Simulation summary

We ran DFT-r2SCAN on the F_O–Ge_Al complex in α-Al2O3 (R-3c) and found that its lowest calculated energy vs. the NN pair (charge +2, separation 3.22 Å) is -0.23 eV, its lowest calculated energy vs. the NN pair (charge +2, separation 3.43 Å) is -0.25 eV, its lowest calculated energy vs. the NN pair (charge +2, separation 3.56 Å) is -0.27 eV, its lowest calculated energy vs. the NN pair (charge +2, separation 3.86 Å) is -0.23 eV, its lowest calculated energy vs. the NN pair (charge +2, separation 4.16 Å) is -0.21 eV and its lowest calculated energy vs. the NN pair (charge +2, separation 4.33 Å) is -0.28 eV.